Computed values

compound  symmetry  functional  remark  result
BeZn4Se3Te2  Imm2, orthorhombic  r2SCAN+SOC  -  unit cell volume 476.4 Å³; number of formula units Z 2; volume per atom 23.82 Å³
wolframite indium tantalate  -  HSE06 hybrid DFT  -  unit cell volume 144.7 Å³; number of atoms in the cell 12
RuCoSi2  P2_1, monoclinic  SevenNet-l3i5 (machine-learned potential)  -  unit cell volume (8 atoms) 97.26 Å³
zinc-blende zirconium carbide  F-43m, cubic  GGA-PBEsol  -  unit cell volume (8 atoms) 127.8 Å³
Y4InGaO  Pm, monoclinic  GGA-PBEsol  -  unit cell volume (14 atoms) 343.2 Å³
ScTaCd2As2  F222, orthorhombic  DFT-LDA  -  unit cell volume 433.4 Å³; number of formula units Z 4
FrTl4F5  C2/m, monoclinic  r2SCAN meta-GGA  -  unit cell volume (Z = 2) 464.0 Å³
PbRuO3  R3m, rhombohedral  MACE-MPA-0 (machine-learned potential)  not the ground state  unit cell volume (hexagonal axes) 194.6 Å³; number of atoms in the cell 15; volume per atom 12.97 Å³
YCu4Zn8  I4/mmm  r2SCAN meta-GGA  -  unit cell volume (Z = 2) 369.5 Å³; volume per atom 14.21 Å³
Zn4SnSiO8  F-43m, cubic  MACE-MPA-0+D3(BJ) (machine-learned potential)  -  unit cell volume (56 atoms) 611.7 Å³
Fe2Ga3Si  Fd-3m, cubic  r2SCAN meta-GGA  -  unit cell volume (Z = 16) 1260 Å³
KCuZnO2  C2/m, monoclinic  r2SCAN meta-GGA  -  unit cell volume 305.1 Å³; number of atoms in the cell 20; volume per atom 15.26 Å³
bromargyrite (silver bromide)  -  GGA-PBEsol  -  unit cell volume 182.8 Å³; number of formula units Z 4; volume per atom 22.85 Å³
Sc2Ga2Al3N7  Cm  PET-OMAD-S+D3(BJ) (machine-learned potential)  -  unit cell volume 260.6 Å³; number of formula units Z 2; volume per atom 9.306 Å³
Sc3B4Se  P-6m2  GGA-PBEsol  -  unit cell volume (Z = 1) 95.44 Å³; volume per atom 11.93 Å³
spinel zinc orthostannate  -  r2SCAN meta-GGA  -  unit cell volume 644.6 Å³; number of formula units Z 8
TaNb3C4  R-3m, rhombohedral  PET-OMat-S (machine-learned potential)  -  unit cell volume (hexagonal axes) 273.1 Å³; number of atoms in the cell 24
TlAsF4  P2_1/m, monoclinic  r2SCAN meta-GGA  -  unit cell volume (12 atoms) 215.2 Å³
Ni2CsSe2  I4/mmm, tetragonal  GGA-PBE  -  unit cell volume 234.5 Å³; number of formula units Z 2
RbZr2N3  P-3m1, trigonal  HSE06 hybrid DFT  -  unit cell volume (Z = 1) 88.20 Å³
BaRhPO6  P-31c  MACE-MPA-0 (machine-learned potential)  -  unit cell volume 255.3 Å³; number of formula units Z 2
LiYTe2  I-42d, tetragonal  HSEsol  -  unit cell volume (Z = 4) 573.8 Å³
TaOF3 (tantalum oxytrifluoride)  Immm, orthorhombic  r2SCAN+rVV10  -  unit cell volume 125.5 Å³; number of formula units Z 2
ScInGaN3  P3m1, trigonal  PET-OMAD-S (machine-learned potential)  -  unit cell volume (Z = 1) 66.24 Å³
ZnInGaO4  Imma  MACE-MPA-0 (machine-learned potential)  -  unit cell volume (28 atoms) 336.3 Å³; volume per atom 12.01 Å³
Mn3FeB2  Fmm2, orthorhombic  r2SCAN meta-GGA  -  unit cell volume 230.9 Å³; number of formula units Z 4; volume per atom 9.620 Å³
Li4TiS4  P63mc  r2SCAN+D4  -  unit cell volume (Z = 2) 330.7 Å³; volume per atom 18.37 Å³
Pd2CuSn  P-6m2, hexagonal  PET-OMat-S (machine-learned potential)  -  unit cell volume (Z = 1) 73.32 Å³
CoCuAl2  Imm2, orthorhombic  PET-OMat-S (machine-learned potential)  -  unit cell volume 100.3 Å³; number of formula units Z 2
NbRhCo2Ni2  Imm2, orthorhombic  r2SCAN+rVV10  -  unit cell volume 145.1 Å³; number of atoms in the cell 12; volume per atom 12.09 Å³
Sc3Cu2Ga7  R-3m, rhombohedral  r2SCAN meta-GGA  -  unit cell volume (hexagonal axes) 584.3 Å³; number of formula units Z 3
Ag2CaSnCl6  R3, rhombohedral  r2SCAN meta-GGA  -  unit cell volume (hexagonal axes) 796.7 Å³; number of atoms in the cell 30